Calculated properties

With PET-OMat-S (machine-learned potential), we obtain for WRu (P4/mmm) a cell volume V (2 atoms) of 30.05 Å³.

Calculations on CsCl-type ZrCo with DFT (PBE) yield a cell volume V of 32.60 Å³, a number of atoms in the cell of 2 and a volume per atom of 16.30 Å³.

Calculations on Ta3TiC4 (Pmmm) with DFT (PBEsol) yield a cell volume V of 85.63 Å³, a number of atoms in the cell of 8 and a volume per atom of 10.70 Å³.

Calculations on Sr2Ag2ZrS5 (C2/m) with DFT (r2SCAN) yield a cell volume V of 451.0 Å³, a number of atoms in the cell of 20 and a volume per atom of 22.55 Å³.

With GFN1-xTB (tight binding), we obtain for In3PAs2 (P3m1) a cell volume V (Z = 1) of 165.2 Å³ and a volume per atom of 27.54 Å³.

Calculations on ScHfCu2 (P4/mmm) with DFT (r2SCAN) yield a cell volume V of 67.77 Å³ and a number of atoms in the cell of 4.

With MACE-MPA-0 (machine-learned potential), we obtain for Bi2InS4I (C2/m) a cell volume V of 451.1 Å³ and a number of formula units Z of 2.

Calculations on Mg2SiGeAs4 (I-4) with DFT (r2SCAN) yield a cell volume V of 384.0 Å³ and a number of formula units Z of 2.

With DFT (LDA), we obtain for rhombohedral BaTiO3 a cell volume V (hexagonal axes) of 185.6 Å³ and a number of formula units Z of 3.

Calculations on InGaMgO4 (R3m) with SevenNet-0 (machine-learned potential) yield a cell volume V (hexagonal axes, Z = 3) of 253.0 Å³.

Calculations on NaTl2CaCl5 (Cmc21) with r²SCAN+rVV10 yield a cell volume V of 999.4 Å³ and a number of atoms in the cell of 36.

With hybrid DFT (HSE06), we obtain for SnC (Cm) a cell volume V of 192.9 Å³, a number of atoms in the cell of 12 and a volume per atom of 16.08 Å³.